Calculated properties

We ran r2SCAN+rVV10 with HSE06 band edges on Cmcm TiSi2(010) on P4/n SrBr2(001) (remark: this method failed a lab check: a barrier's change between two metals on one substrate) and found that its barrier height ΦBn is 1.81 eV and its barrier height ΦBp is 3.70 eV.